Computed values

α-PbO2-type MnF2
functional: r2SCAN+U
theoretical density: 3.98 g/cm^3
experimental value: density 3.99 g/cm³ (orthorhombic high-pressure phase (II), X-ray density, X-ray diffraction)

CsLaGeTe4 [P21]
functional: r2SCAN
theoretical density: 5.00 g/cm^3
signed distance to the hull of all other phases (positive above): -14 meV atom⁻¹
E_coh: 3.59 eV atom⁻¹

ceria (CeO2) [Fm-3m], +2% biaxial strain in the (001) plane, other dimensions held
functional: PBEsol
lowest zone-center optical phonon frequency (negative if imaginary): 246.2 cm^-1

BaAg2As2 [I4/mmm]
functional: r2SCAN
highest Γ-point phonon frequency without LO–TO splitting: 181 cm^-1
lowest optic-mode frequency ω_opt,min: -36 cm^-1

face-centered cubic Au, +1% biaxial strain in the (001) plane
functional: r2SCAN
remark: doubtful
strain energy Es: -0.585 meV atom⁻¹

Ni3UO6 [R3]
functional: r2SCAN+U
heat of formation: -1.97 eV atom⁻¹

CsBaPoF [P4/nmm]
functional: r2SCAN
theoretical density: 5.77 g/cm^3
signed distance to the hull of all other phases (positive above): 194 meV atom⁻¹
E_coh: 3.71 eV atom⁻¹

ordered BaMg2Sb0.5As1.5 [Cm]
functional: LDA
harmonic mean of the directional hole effective masses: 0.258 m_e
alloy formation enthalpy from the P-3m1 parent compounds BaMg2Sb2 and BaMg2As2: 13.18 meV atom⁻¹